Simulation summary

La2MgPtO6 [P21/c] / DFT (r2SCAN) / bulk over shear modulus 2.22 / longitudinal sound speed 5.66 km/s / transverse sound speed 3.01 km/s / mean sound speed 3.36 km/s / Debye temperature 431 K / minimum lattice thermal conductivity 1.2 W/(m K)
FrTlS [Pnma, no. 62] / r²SCAN+rVV10 / nearest neighbours (Tl–S) 2.84 Å / nearest neighbours (Fr–S) 3.57 Å
Ca2MnNi2 [C2/m, no. 12] / DFT (r2SCAN) / volume 19.7 Å³ per atom
RbNaNpF6 [P-31c, no. 163] / DFT (r2SCAN) / electron density of states mass 35 m_e / effective density of conduction states at 300 K 5.2e+21 per cm³ / distance to the next conduction band of its spin 0.00 eV / hole density of states mass 41 m_e / effective density of valence states at 300 K 6.6e+21 per cm³ / distance to the next valence band of its spin 0.00 eV
La2Co3CuGe4 [P-4m2, no. 115] / DFT (r2SCAN) / plasma frequency 2.12 eV / rms Fermi velocity 2.50 ×10⁵ m/s / resistivity times mean free path 29.2 ×10⁻¹⁶ Ω m² / lowest plasma frequency 2.04 eV / highest plasma frequency 2.27 eV / resistivity times mean free path along best axis 26.8 ×10⁻¹⁶ Ω m²
(100) Nd2HgO4 surface [C2/m, no. 12], O-terminated, with O and NdHg beneath / DFT (r2SCAN) / surface energy 0.65 J/m²
YSc4Pt5 [P4/mmm, no. 123] / DFT (r2SCAN) / shear modulus 48.4 GPa / Young's modulus 131 GPa / Poisson ratio 0.35 / density 11.3 g/cm³ / hydrostatic bulk modulus 144 GPa / universal anisotropy index 0.11
Ba3CaZn2 [P4mm, no. 99] / DFT (r2SCAN) / shear modulus 10.2 GPa / Young's modulus 25.3 GPa / Poisson ratio 0.24 / density 4.02 g/cm³ / hydrostatic bulk modulus 16.0 GPa / universal anisotropy index 0.21